Calculated properties

With GGA-PBE, we obtain for Ca2TiSnO6 (space group Pmm2) a unit cell volume of 129.9 Å³ and a number of formula units Z of 1.
With r2SCAN meta-GGA, we obtain for Sr2Li2AsPO8 (space group Amm2) a unit cell volume of 381.3 Å³ and a number of atoms in the cell of 28.
With GGA-PBEsol, we obtain for wolframite InTaO4 (space group P2/c) a unit cell volume of 144.4 Å³ and a number of formula units Z of 2.
Calculations on Zn2SeTe (space group P3m1) with r²SCAN+rVV10 yield a unit cell volume of 101.0 Å³ and a number of formula units Z of 1.
With r²SCAN+rVV10, we obtain for Tl4Bi3InS8 (space group R-3m) a unit cell volume (hexagonal axes) of 1251 Å³ and a number of formula units Z of 3.
Calculations on KCoS2 (space group C2/c) with r²SCAN+rVV10 yield a unit cell volume (16 atoms) of 368.6 Å³ and a volume per atom of 23.04 Å³.
With GGA-PBEsol, we obtain for TiTa2Nb3N6 (space group P3m1) a unit cell volume of 125.6 Å³ and a number of atoms in the cell of 12.
Calculations on α-lithium aluminium hydride with r2SCAN meta-GGA yield a unit cell volume of 269.3 Å³ and a number of formula units Z of 4.